Calculated properties

* UTa2OS6Cl6 (space group No. 2): r2SCAN+rVV10 unit-cell volume 807.7 Å³, number of atoms in the cell 32, volume per atom 25.24 Å³